Calculations on rhombohedral LiNbO2 (R3m, No. 160) with DFT (r2SCAN) yield a shear modulus of 83 GPa and a Young's modulus of 213 GPa.